Simulation summary

Fm-3m RbI(100) on F-43m ZnS(110) by r2SCAN+rVV10 with HSE06 band edges => valence offset (film less substrate) -0.0178 eV, conduction offset (film less substrate) 1.18 eV
film of AlInP₂(112) [zincblende (110)] on AlAs(110) by r2SCAN+rVV10 (remark: not checked against measurements) => valence offset (film less substrate) -0.06 eV, conduction offset (film less substrate) 0.07 eV